{"compound": "BaPt3Al5", "space_group": "Cmcm", "method": "r2SCAN meta-GGA", "interband part of Im ε(ω) at a photon energy of 0.5 eV": 65, "interband part of Im ε(ω) at a photon energy of 0.75 eV": 47, "interband part of Im ε(ω) at a photon energy of 1 eV": 34, "interband part of Im ε(ω) at a photon energy of 1.25 eV": 25, "interband part of Im ε(ω) at a photon energy of 1.5 eV": 21, "interband part of Im ε(ω) at a photon energy of 2 eV": 9.7}